Simulation summary

| Compound | Space group | Theory | Volume of the conventional unit cell [Å³] | Number of atoms in the cell |
|---|---|---|---|---|
| La2O5Ti | P21/c | HSE06 | 499.2 | 32 |